## MnBr2Cl2 [C2/c]
r²SCAN+U+rVV10 results
net magnetization: 0.00 μ_B/atom

## TiCoNiGe [I-4m2]
r²SCAN results
net magnetization: 0.31 μ_B/atom

## Lu3Co2Zn [P4/mmm]
WC results
net magnetization: 0.09 μ_B/atom

## MgScHfTiO6 [R3]
r²SCAN results
net magnetization: 0.00 μ_B/atom

## La4Fe6O15 [Cm]
HSE06 results
net magnetization: 0.00 μ_B/atom

## Eu2VO4(SO4) [I-4m2]
r²SCAN results
net magnetization: 0.00 μ_B/atom

## LiTi3O6 [Cm]
r²SCAN results
net magnetization: 0.10 μ_B/atom

## Hg2BiI [I-42d]
r²SCAN+rVV10 results
net magnetization: 0.00 μ_B/atom